r²SCAN+rVV10 predicts that RbHgI<sub>3</sub>·H<sub>2</sub>O [Cc, monoclinic] has a Rb 4p orbital occupancy per atom of 6.0, a barycentre of the filled part of the Rb 4p band referenced to the valence band edge E<sub>v</sub> of -9.64 eV, a Hg 5d orbital occupancy per atom of 10, a barycentre of the filled part of the Hg 5d band referenced to the valence band edge E<sub>v</sub> of -6.03 eV, an O 2p orbital occupancy per atom of 5.0 and a barycentre of the filled part of the O 2p band referenced to the valence band edge E<sub>v</sub> of -4.71 eV.
DFT (r2SCAN) gives Mn<sub>2</sub>FeCoP<sub>2</sub> [Pmc2<sub>1</sub>, orthorhombic] a Mn 3d orbital occupancy per atom of 5.6, a centroid of the occupied Mn 3d PDOS (E<sub>F</sub> = 0) of -3.13 eV, a Fe 3d orbital occupancy per atom of 7.0, a centroid of the occupied Fe 3d PDOS (E<sub>F</sub> = 0) of -2.40 eV, a Co 3d orbital occupancy per atom of 8.0 and a centroid of the occupied Co 3d PDOS (E<sub>F</sub> = 0) of -2.47 eV.
DFT (r2SCAN) gives Y<sub>2</sub>PdZn<sub>16</sub> [R3m, rhombohedral] an Y 4d orbital occupancy per atom of 2.9, a centroid of the occupied Y 4d PDOS (E<sub>F</sub> = 0) of -2.07 eV, a Pd 4d orbital occupancy per atom of 9.6, a centroid of the occupied Pd 4d PDOS (E<sub>F</sub> = 0) of -3.19 eV, a Zn 3d orbital occupancy per atom of 10 and a centroid of the occupied Zn 3d PDOS (E<sub>F</sub> = 0) of -7.68 eV.
DFT (r2SCAN) predicts that La<sub>4</sub>PtAl<sub>12</sub> [Im-3m, cubic] has an Al 3p orbital occupancy per atom of 2.0 and a centroid of the occupied Al 3p PDOS (E<sub>F</sub> = 0) of -3.00 eV.